DFT results

Ca$_{4}$PdO$_{6}$ (R$\bar{3}$c, #167), temperature: 300, mass of: Ca, mass: 87.6 / Boltzmann equation in the hybrid HSE06, with Ca's mass set to 87.6 / κ$_{C}$/(κ$_{P}$ + κ$_{C}$) at T = 300 K (phonon BTE, HSE06, mass substitution on one element): 16.07 % / four-phonon scattering fraction for heat-carrying phonons at 300 K (BTE, HSE06, one element's mass changed): 9.5 % / 50% heat accumulation mean free path Λ$_{50}$ at 300 K from the Boltzmann transport equation (HSE06, mass substitution on one element): 12.0 nm / lattice thermal conductivity along the a axis at 300 K from the Boltzmann transport equation using HSE06, with the mass of one element altered: 2.61 W m⁻¹ K⁻¹ / HSE06 phonon thermal conductivity in the b direction at 300 K from Boltzmann transport theory with one element's mass artificially altered: 2.61 W m⁻¹ K⁻¹ / lattice thermal conductivity along the c axis at 300 K (BTE, HSE06) with the atomic mass of one element altered: 4.02 W m⁻¹ K⁻¹